DFT results

ScZrCoZn in P4mm by PBEsol+DMFT => electronic heat capacity coefficient γ 14.552 mJ/(mol K²)
tetragonal Zr$_{3}$Fe in P4/mmm, no. 123, (110) facet, 4.5 Å thick film by PBEsol+DMFT => electronic heat capacity coefficient γ 16.588 mJ/(mol K²)
Co5GaC2 in Immm by PBEsol+DMFT (remark: not the ground state) => electronic heat capacity coefficient γ 25.768 mJ/(mol K²)
tetragonal CoPtSi$_{4}$ in P4/mmm, no. 123, at 6 GPa by PBEsol+DMFT => electronic heat capacity coefficient γ 3.018 mJ/(mol K²)
TiMoSi in Ima2 by PBEsol+DMFT => electronic heat capacity coefficient γ 4.011 mJ/(mol K²)
hexagonal Zr$_{3}$PtNi$_{2}$Zn$_{3}$ in P-62m, no. 189 by PBEsol+DMFT => electronic heat capacity coefficient γ 14.148 mJ/(mol K²)
orthorhombic Ti$_{2}$TaAl$_{9}$ in Fmmm, no. 69 by PBEsol+DMFT => electronic heat capacity coefficient γ 10.72 mJ/(mol K²)
cubic TiCu$_{3}$ in Fm-3m, no. 225 by PBEsol+DMFT => electronic heat capacity coefficient γ 7.708 mJ/(mol K²)
monoclinic CrCo$_{2}$ in C2/m, no. 12, constrained to the CrRh$_{2}$ lattice by PBEsol+DMFT => electronic heat capacity coefficient γ 50.61 mJ/(mol K²)
hexagonal TiFe$_{6}$Ge$_{4}$Si$_{2}$ in P6/mmm, no. 191 by PBEsol+DMFT => electronic heat capacity coefficient γ 153.4 mJ/(mol K²)
Ta2NbW2V4 in C2/m by PBEsol+DMFT => electronic heat capacity coefficient γ 34.920 mJ/(mol K²)
TaRu3 in P63/mmc by PBEsol+DMFT => electronic heat capacity coefficient γ 14.720 mJ/(mol K²)
SrRh2As2 in I4/mmm, +1.2% uniaxial strain along [001] by PBEsol+DMFT => electronic heat capacity coefficient γ 8.045 mJ/(mol K²)
hexagonal Ta$_{5}$NbC$_{6}$ in P-62m, no. 189 by PBEsol+DMFT => electronic heat capacity coefficient γ 22.84 mJ/(mol K²)
hexagonal Ir$_{5}$Co in P-62m, no. 189, (10-10) facet, 4.0 Å thick film by PBEsol+DMFT (remark: not the ground state) => electronic heat capacity coefficient γ 52.140 mJ/(mol K²)
monoclinic In$_{3}$Na$_{2}$TiO$_{6}$ in C2/m, no. 12 by PBEsol+DMFT => electronic heat capacity coefficient γ 37.99 mJ/(mol K²)
monoclinic CuFeS$_{2}$ in C2, no. 5 by PBEsol+DMFT => electronic heat capacity coefficient γ 16.444 mJ/(mol K²)
tetragonal Ta$_{2}$RhSi$_{2}$ in P4/mbm, no. 127 by PBEsol+DMFT => electronic heat capacity coefficient γ 7.085 mJ/(mol K²)
tetragonal LaCuCoP$_{2}$ in I-4m2, no. 119 by PBEsol+DMFT => electronic heat capacity coefficient γ 5.930 mJ/(mol K²)
NbFe4B2 in Cmmm by PBEsol+DMFT => electronic heat capacity coefficient γ 23.947 mJ/(mol K²)
trigonal Hf$_{3}$TiSe$_{7}$Te in P3m1, no. 156 by PBEsol+DMFT => electronic heat capacity coefficient γ 3.60 mJ/(mol K²)
V5MnOs4 in P4/mmm by PBEsol+DMFT => electronic heat capacity coefficient γ 33.18 mJ/(mol K²)
HfTi2N2 in Immm by PBEsol+DMFT => electronic heat capacity coefficient γ 5.745 mJ/(mol K²)
CoNi3Cu4 in R3m by PBEsol+DMFT => electronic heat capacity coefficient γ 71.136 mJ/(mol K²)
orthorhombic CoPt$_{2}$AgAl$_{4}$ in Pmmm, no. 47 by PBEsol+DMFT => electronic heat capacity coefficient γ 14.888 mJ/(mol K²)
ScNb2B6 in P6/mmm, (10-10) surface, 4.6 Å film by PBEsol+DMFT => electronic heat capacity coefficient γ 8.172 mJ/(mol K²)
cubic Ni$_{2}$AuSn in Fm-3m, no. 225 by PBEsol+DMFT => electronic heat capacity coefficient γ 6.120 mJ/(mol K²)
orthorhombic TcPt$_{3}$O$_{6}$ in Cmmm, no. 65, -3% equibiaxial strain in (010) by PBEsol+DMFT => electronic heat capacity coefficient γ 14.97 mJ/(mol K²)
trigonal Nb$_{4}$V$_{2}$CN$_{5}$ in P3m1, no. 156 by PBEsol+DMFT => electronic heat capacity coefficient γ 10.63 mJ/(mol K²)
tetragonal Nb$_{5}$Pd$_{2}$ in I4/mmm, no. 139 by PBEsol+DMFT => electronic heat capacity coefficient γ 17.115 mJ/(mol K²)
rhombohedral RhNiSi$_{4}$ in R-3m, no. 166 by PBEsol+DMFT => electronic heat capacity coefficient γ 2.454 mJ/(mol K²)
Co2CuIn4 in C2/m by PBEsol+DMFT => electronic heat capacity coefficient γ 45.619 mJ/(mol K²)